Simulation summary

Compound	Symmetry	Case	Theory	Result
chalcopyrite CuGaSe2	-	interstitial copper, in the growth that favours it most	r2SCAN with HSE06 band edges	formation energy for EF in the middle of the band gap 1.41 eV
PdPt2Ni8	C2/m	-	EAM (force field)	mean atomic volume 12 Å3/atom
Ca2La2Rh	P4/mmm	-	DFT-r2SCAN	average Bader volume per Ca atom 29.7 Å³; average Bader volume per La atom 40.3 Å³; average Bader volume per Rh atom 43.8 Å³
Ca2LaAgTe4	P2/m	-	r2SCAN+rVV10	hole eff. mass (b direction) 0.36 mₑ; hole effective mass along [101] 0.92 mₑ; hole effective mass along a direction 2° from [10−1] 8.4 mₑ
Sr3NiPd5	P-3m1	-	DFT-r2SCAN	magnetic moment per atom 0.0 μB/atom
Zr2Rh3Si4	Cmce	-	DFT-r2SCAN	worst-axis ρ0λ 28.4 ×10⁻¹⁶ Ω m²
Sc6Au5Sn	Immm	-	DFT-r2SCAN	free-carrier plasma frequency 3.88 eV; square root of the mean-square Fermi velocity 4.37 ×10⁵ m/s; ρ0λ product 15.2 ×10⁻¹⁶ Ω m²; lowest plasma frequency ωp 3.28 eV; maximum plasma energy ħω_p 4.24 eV; ρλ product along the best axis 12.9 ×10⁻¹⁶ Ω m²
Ca2GaRuO6	P21/c	-	DFT-r2SCAN	magnitude of CQ(Ga) 3.70 MHz; maximum gallium nuclear quadrupole resonance (NQR) frequency 1.87 MHz; Vzz at the Ru nucleus -0.83 ×10²¹ V/m²; EFG asymmetry parameter η at the Ru site 0.15; magnitude of CQ(Ru) 9.24 MHz; maximum ruthenium nuclear quadrupole resonance (NQR) frequency 2.76 MHz